Q: What does GGA-PBE give for YSc2In2N5 [C2/m]?
A: The cell volume is 254.8 Å³ and the number of formula units Z is 2.

Task: estimate the MACE-MPA-0 (machine-learned potential) result for TaNbVN3 [Pm].
Answer: unit cell volume 123.5 Å³ and number of atoms in the cell 12

Q: What does r²SCAN give for TlVMo3S8 [R-3m]?
A: The volume of the unit cell (hexagonal axes, Z = 6) is 1760 Å³ and the volume per atom is 22.56 Å³.

Task: estimate the HSE06+D3 result for AgGaP2SeS5 [P1].
Answer: unit cell volume 213.2 Å³ and number of atoms in the cell 10

Task: estimate the SCAN+rVV10 result for Al2SSe2 [Imm2].
Answer: unit cell volume (Z = 2) 237.7 Å³ and volume per atom 23.77 Å³

Task: estimate the r2SCAN+U+rVV10 result for CuV(PO4)2 [P21/m].
Answer: unit-cell volume 262.6 Å³ and number of atoms in the cell 24

Q: What does r2SCAN+U give for ZnNi2ZrO5 [P21/c]?
A: The unit cell volume (Z = 8) is 770.4 Å³.

Task: estimate the GGA-PBEsol result for Pt2RuNiSi4 [Pm].
Answer: unit-cell volume 110.3 Å³, number of atoms in the cell 8 and volume per atom 13.79 Å³

Task: estimate the r2SCAN+rVV10 result for CuNiS2 [P3m1].
Answer: cell volume V 60.88 Å³ and number of formula units Z 1

Q: What does DFT-LDA give for Al2CGe [P63/mmc]?
A: The unit-cell volume (Z = 2) is 101.4 Å³.

Q: What does GGA-PBEsol give for YTe [P63/mmc]?
A: The unit cell volume is 225.4 Å³ and the number of atoms in the cell is 8.

Task: estimate the MACE-MPA-0 (machine-learned potential) result for D022 NbGa3.
Answer: unit cell volume 126.2 Å³, number of formula units Z 2 and volume per atom 15.77 Å³

Q: What does r²SCAN give for IrNi2GaB [P4/mmm]?
A: The unit cell volume (Z = 1) is 58.81 Å³ and the volume per atom is 11.76 Å³.

Q: What does GGA-PBEsol give for Ba2Mg4CoPt [Pm]?
A: The volume of the unit cell (Z = 3) is 602.9 Å³ and the volume per atom is 25.12 Å³.

Q: What does PET-OMat-S (machine-learned potential) give for CaZrNP [R3m]?
A: The cell volume (hexagonal axes) is 203.4 Å³ and the number of formula units Z is 3.

Task: estimate the HSE result for SnO2 [Pnma].
Answer: cell volume (Z = 4) 139.0 Å³ and volume per atom 11.58 Å³